Computed values

Ti5Ru4Al (P4/mmm); HSE06; calculated band gap: 0.0 eV
BaCaAg2As2 (P-3m1); HSE06; ε_∞: 12.0; refraction index: 3.47; birefringence Δn: 0.515; normal-incidence reflectance below the band gap: 0.305; optical polarizability: 27.5 Å³ per formula unit
Sr2TeAt2 (P-3m1); r2SCAN+rVV10; minimum Sr–Te interatomic distance: 3.35 Å; minimum Sr–At interatomic distance: 3.36 Å
Cu3FeS4 (P-43m); r²SCAN; reflectivity for light of wavelength 450 nm: 26 %; reflectivity for light of wavelength 550 nm: 33 %; reflectivity for light of wavelength 633 nm: 36 %; reflectivity for light of wavelength 650 nm: 37 %